Simulation summary

Q: What does r²SCAN give for hexagonal DyAgSi (dysprosium silver silicide) (P-62m, hexagonal)?
A: The EFG Vzz (Ag) is -1.72 ×10²¹ V/m² and the η of the EFG at Ag is 0.04.

Q: What does r²SCAN give for orthorhombic Ba2Zn2In intermetallic (Immm, orthorhombic)?
A: The C44 is 11.8 GPa, the C55 is 9.0 GPa and the C66 is 25.2 GPa.

Q: What does HSE06 give for orthorhombic SrBF5 (Pmn21, orthorhombic)?
A: The E_onset (α = 10 μm⁻¹) is 10.77 eV, the reflectance (589 nm) is 2.916 %, the index of refraction at 589 nm is 1.412, the extinction coefficient κ (λ = 589 nm) is 0.000, the index of refraction at 193 nm is 1.464 and the extinction coefficient κ (λ = 193 nm) is 0.000.

Q: What does LDA give for WNi2Al (P63/mmc) (remark: doubtful: it includes the strain energy of another functional's geometry)?
A: The E_f is -0.2 eV per atom.